We ran GGA-PBEsol on a W atom occupying a Ti lattice site (W$_{Ti}$) in ScTi$_2$Fe$_3$ (No. 123) (1 in 8) and found that its substitution energy is 0.3 eV. We ran MS1 on a Ni atom occupying a Zn lattice site (Ni$_{Zn}$) in ZnIn$_7$ (No. 225) (1 in 4) (remark: doubtful: it includes the strain energy of another functional's geometry) and found that its substitution energy is 0.6 eV. When an Ag atom occupying an Au lattice site (Ag$_{Au}$) in KAuC$_2$ (No. 123) (1 in 8) is calculated with r²SCAN+SOC, the substitution energy is 0.8 eV. When a Li atom occupying a Zn lattice site (Li$_{Zn}$) in ordered Zr$_{0.5}$Ti$_{0.5}$Zn$_2$ (No. 216) (1 in 16) is calculated with SOGGA11 (remark: doubtful: it includes the strain energy of another functional's geometry), the substitution energy is -0.1 eV. We ran rVV10 on a Sn atom occupying an In lattice site (Sn$_{In}$) (site 1 of 4) in ordered InSe$_{0.75}$S$_{0.25}$ (No. 160) (1 in 16) and found that its substitution energy is 1.0 eV. We ran SevenNet-l3i5 (machine-learned potential) on Mn substituting for Cr in Ta2CrB2 (P4/mbm) (1 in 6) and found that its substitution energy is 0.1 eV. We ran HSE06 on Pb substituting for Sn in SnTe (Pnma) (1 in 16) (remark: doubtful: it includes the strain energy of another functional's geometry) and found that its substitution energy is -0.3 eV. We ran r²SCAN+D3(BJ) on a Si atom occupying a Ga lattice site (Si$_{Ga}$) (site 1 of 7) in Ga$_7$P$_2$Sb$_5$ (No. 8) (1 in 21) and found that its substitution energy is 1.2 eV. When a Ti atom occupying a Zr lattice site (Ti$_{Zr}$) (site 3 of 3) in HfZr$_5$P$_6$ (No. 12) (1 in 15) is calculated with PET-OMat-S (machine-learned potential), the substitution energy is 0.7 eV. When an I atom occupying a Te lattice site (I$_{Te}$) (site 1 of 2) in Cu$_2$CdGeSTe$_3$ (No. 8) (1 in 12) is calculated with GAM (remark: doubtful: it includes the strain energy of another functional's geometry), the substitution energy is 0.0 eV. We ran optB86b-vdW on Si substituting for C in Hf2CN (R3m) (1 in 7) (remark: doubtful: it includes the strain energy of another functional's geometry) and found that its substitution energy is 2.1 eV. We ran OFR2 on a Zn atom occupying a Si lattice site (Zn$_{Si}$) in BaCuAlSi$_2$ (No. 119) (1 in 10) (remark: doubtful: it includes the strain energy of another functional's geometry) and found that its substitution energy is 0.0 eV.